Calculations on La2 Sr1 Zn6 (space group P6/mmm) with r²SCAN yield a minimum Zn–Zn interatomic distance of 2.64 angstrom, a distance between the nearest lanthanum and zinc atoms of 3.27 angstrom and a distance between the nearest strontium and zinc atoms of 3.27 angstrom. Calculations on Cu4 Ga2 Mg1 Ti1 (space group P4/mmm) with r²SCAN yield a distance between the nearest copper and gallium atoms of 2.57 angstrom, a distance between the nearest titanium and copper atoms of 2.57 angstrom and a distance between the nearest magnesium and copper atoms of 2.62 angstrom. With r²SCAN+U, we obtain for Cr1 F6 Mn1 Tl2 (space group I4/mmm) a distance between the nearest chromium and fluorine atoms of 1.99 angstrom, a distance between the nearest manganese and fluorine atoms of 2.08 angstrom and a distance between the nearest thallium and fluorine atoms of 2.92 angstrom. With r²SCAN, we obtain for Al3 Ge2 La3 (space group Cmcm) a minimum Al–Al interatomic distance of 2.48 angstrom, a distance between the nearest aluminum and germanium atoms of 2.51 angstrom, a distance between the nearest lanthanum and aluminum atoms of 3.13 angstrom and a distance between the nearest lanthanum and germanium atoms of 3.17 angstrom. With r²SCAN+rVV10, we obtain for Cd3 Cl16 Ge5 (space group Cm) a distance between the nearest germanium and chlorine atoms of 2.40 angstrom and a distance between the nearest cadmium and chlorine atoms of 2.56 angstrom. Calculations on LiBeP (space group P4/nmm) with r²SCAN yield a distance between the nearest beryllium and phosphorus atoms of 2.23 angstrom and a distance between the nearest lithium and phosphorus atoms of 2.58 angstrom. Calculations on CH3NdO7S (space group P4_1) with r²SCAN+rVV10 yield a distance between the nearest hydrogen and oxygen atoms of 0.97 angstrom, a distance between the nearest hydrogen and carbon atoms of 1.10 angstrom, a distance between the nearest carbon and oxygen atoms of 1.26 angstrom, a distance between the nearest sulfur and oxygen atoms of 1.46 angstrom and a distance between the nearest neodymium and oxygen atoms of 2.36 angstrom. Calculations on K2 Li1 Na1 S2 (space group Ibam) with r²SCAN yield a distance between the nearest lithium and sulfur atoms of 2.58 angstrom, a distance between the nearest sodium and sulfur atoms of 2.74 angstrom and a distance between the nearest potassium and sulfur atoms of 3.19 angstrom. With r²SCAN+rVV10, we obtain for N1 Te3 Y3 (space group P2_1/c) a distance between the nearest yttrium and nitrogen atoms of 2.20 angstrom and a distance between the nearest yttrium and tellurium atoms of 3.01 angstrom. With r²SCAN, we obtain for In2S3 (space group C2/m) a distance between the nearest indium and sulfur atoms of 2.57 angstrom. With r²SCAN+rVV10, we obtain for Cu1 Se6 Ta2 (space group C2/m) a distance between the nearest copper and selenium atoms of 2.38 angstrom and a distance between the nearest tantalum and selenium atoms of 2.60 angstrom. With r²SCAN, we obtain for SrTiO3 (space group Imma) a distance between the nearest titanium and oxygen atoms of 1.96 angstrom and a distance between the nearest strontium and oxygen atoms of 2.64 angstrom. Calculations on Al2 V3 W3 (space group Pmm2) with r²SCAN yield a minimum V–V interatomic distance of 2.33 angstrom, a distance between the nearest vanadium and tungsten atoms of 2.41 angstrom, a minimum W–W interatomic distance of 2.49 angstrom, a distance between the nearest vanadium and aluminum atoms of 2.68 angstrom and a distance between the nearest tungsten and aluminum atoms of 2.71 angstrom. Calculations on K6Cd2O5 (space group Cm) with r²SCAN yield a distance between the nearest cadmium and oxygen atoms of 2.03 angstrom and a distance between the nearest potassium and oxygen atoms of 2.55 angstrom. Calculations on Cs3Co(NO2)6 (space group Fm-3) with r²SCAN+U yield a distance between the nearest nitrogen and oxygen atoms of 1.24 angstrom, a distance between the nearest cobalt and nitrogen atoms of 1.95 angstrom and a distance between the nearest cesium and oxygen atoms of 3.23 angstrom. Calculations on In2 Pt1 Yb1 (space group Cmcm) with r²SCAN yield a distance between the nearest platinum and indium atoms of 2.77 angstrom and a distance between the nearest ytterbium and platinum atoms of 2.97 angstrom. With r²SCAN, we obtain for K1 Mn1 S3 Sc1 (space group Cmcm) a distance between the nearest manganese and sulfur atoms of 2.32 angstrom, a distance between the nearest scandium and sulfur atoms of 2.62 angstrom and a distance between the nearest potassium and sulfur atoms of 3.21 angstrom. Calculations on K2PdAt4 (space group P4/mmm) with r²SCAN+rVV10 yield a distance between the nearest palladium and astatine atoms of 2.73 angstrom and a distance between the nearest potassium and astatine atoms of 3.69 angstrom. Calculations on Cu1 Eu1 F1 Se1 (space group P4/nmm) with r²SCAN yield a distance between the nearest europium and fluorine atoms of 2.48 angstrom and a distance between the nearest copper and selenium atoms of 2.51 angstrom. Calculations on KMnCrCl6 (space group P-31c) with r²SCAN+U+rVV10 yield a distance between the nearest chromium and chlorine atoms of 2.36 angstrom, a distance between the nearest manganese and chlorine atoms of 2.53 angstrom and a distance between the nearest potassium and chlorine atoms of 3.07 angstrom. With r²SCAN, we obtain for Mg1 Rh4 Ti3 (space group R-3m) a distance between the nearest titanium and rhodium atoms of 2.59 angstrom and a distance between the nearest magnesium and rhodium atoms of 2.70 angstrom. Calculations on Al1 Ca2 Fe1 O5 (space group Ima2) with r²SCAN+U yield a distance between the nearest aluminum and oxygen atoms of 1.74 angstrom, a distance between the nearest iron and oxygen atoms of 1.95 angstrom and a distance between the nearest calcium and oxygen atoms of 2.30 angstrom. Calculations on In1 Zn8 (space group I4/mmm) with r²SCAN yield a minimum Zn–Zn interatomic distance of 2.65 angstrom and a distance between the nearest zinc and indium atoms of 2.88 angstrom. Calculations on Bi1 Na3 Se6 Tm2 (space group C2/m) with r²SCAN+rVV10 yield a distance between the nearest thulium and selenium atoms of 2.83 angstrom, a distance between the nearest bismuth and selenium atoms of 2.92 angstrom and a distance between the nearest sodium and selenium atoms of 2.94 angstrom. With r²SCAN, we obtain for Sb2 V1 (space group C2/m) a distance between the nearest vanadium and antimony atoms of 2.73 angstrom. With r²SCAN, we obtain for Ni5PtAl2 (space group Pbam) a distance between the nearest nickel and aluminum atoms of 2.47 angstrom, a minimum Ni–Ni interatomic distance of 2.48 angstrom and a distance between the nearest platinum and aluminum atoms of 2.56 angstrom. With r²SCAN+rVV10, we obtain for Ba6 F1 Rh1 (space group C2/m) a distance between the nearest barium and fluorine atoms of 2.88 angstrom and a distance between the nearest barium and rhodium atoms of 3.01 angstrom. With r²SCAN, we obtain for Hf3FeZn2 (space group Cmmm) a distance between the nearest hafnium and iron atoms of 2.74 angstrom and a distance between the nearest hafnium and zinc atoms of 2.79 angstrom. With r²SCAN, we obtain for Sc3PdSe (space group Cmcm) a distance between the nearest scandium and selenium atoms of 2.64 angstrom and a distance between the nearest scandium and palladium atoms of 2.69 angstrom. Calculations on Cr1 Li4 O12 Te2 V1 (space group P1) with r²SCAN yield a distance between the nearest vanadium and oxygen atoms of 1.74 angstrom, a distance between the nearest tellurium and oxygen atoms of 1.88 angstrom, a distance between the nearest lithium and oxygen atoms of 1.92 angstrom and a distance between the nearest chromium and oxygen atoms of 1.95 angstrom. Calculations on Ge2 N1 S1 Sr6 (space group P2_1/c) with r²SCAN+rVV10 yield a distance between the nearest strontium and nitrogen atoms of 2.59 angstrom, a distance between the nearest strontium and sulfur atoms of 2.91 angstrom and a distance between the nearest strontium and germanium atoms of 3.20 angstrom. With r²SCAN+rVV10, we obtain for C15H10KNO5 (space group P21) a distance between the nearest oxygen and hydrogen atoms of 1.00 angstrom, a distance between the nearest carbon and hydrogen atoms of 1.08 angstrom, a distance between the nearest carbon and oxygen atoms of 1.22 angstrom, a minimum C–C interatomic distance of 1.38 angstrom, a distance between the nearest carbon and nitrogen atoms of 1.40 angstrom and a distance between the nearest potassium and oxygen atoms of 2.63 angstrom.